{"compound": "CaEr2S4", "space_group": "Pnma", "method": "r2SCAN meta-GGA", "volume of the conventional unit cell (Z = 4) [Å³]": 647.6, "volume per atom [Å³]": 23.13}
{"compound": "NbPtLaO6", "space_group": "No. 14", "method": "r2SCAN meta-GGA", "conventional cell volume (Z = 4) [Å³]": 462.6, "volume per atom [Å³]": 12.85}
{"compound": "MoTi2Ge2", "space_group": "No. 127", "method": "AM05", "unit cell volume (Z = 2) [Å³]": 152.5}
{"compound": "β-TiBa2O4", "method": "r2SCANh", "volume of the conventional unit cell (Z = 4) [Å³]": 495.3}
{"compound": "Cd4HgS2Se3", "space_group": "Cm", "method": "Stillinger-Weber (force field)", "unit cell volume (20 atoms) [Å³]": 532.1}
{"compound": "Al4Au4Er3", "space_group": "No. 71", "method": "r2SCAN meta-GGA", "unit cell volume [Å³]": 431.2, "number of formula units Z": 2}
{"compound": "ReCrSr2O6", "space_group": "No. 225", "method": "MACE-MPA-0 (machine-learned potential)", "volume of the conventional unit cell (40 atoms) [Å³]": 497.6}
{"compound": "GaPdZr", "space_group": "No. 194", "method": "LAK", "unit cell volume (6 atoms) [Å³]": 107.6}
{"compound": "RbMnPuO6", "space_group": "P312", "method": "r2SCAN+U", "unit cell volume [Å³]": 148.6, "number of atoms in the cell": 9}
{"compound": "RhS2", "space_group": "No. 205", "method": "DFT (PBEsol)", "conventional cell volume (Z = 4) [Å³]": 181.7}
{"compound": "beta′-MoO3", "space_group": "No. 14", "method": "r2SCAN meta-GGA", "volume of the unit cell (Z = 8) [Å³]": 429.2}
{"compound": "LiAlTe2", "space_group": "I-42d", "method": "r2SCAN meta-GGA", "unit cell volume (16 atoms) [Å³]": 483.7}